When CO2 (space group P4_2/mnm) is calculated with MACE-MPA-0+D3(BJ) (machine-learned potential) (remark: doubtful: it relaxed to a cell whose proportions differ from the given one's by over 8%), the unit-cell volume (Z = 2) is 102.5 Å³.
We ran MACE-MPA-0 (machine-learned potential) on Pb2BiNbO6 (space group C2/m) and found that its unit-cell volume is 311.1 Å³ and its number of formula units Z is 2.
When Ge2In6Pd (space group P-62m) is calculated with r²SCAN, the unit cell volume (Z = 1) is 203.9 Å³ and the volume per atom is 22.66 Å³.
When Ba3HfO9SnTi (space group P3m1) is calculated with BLYP, the cell volume is 221.5 Å³, the number of formula units Z is 1 and the volume per atom is 14.77 Å³.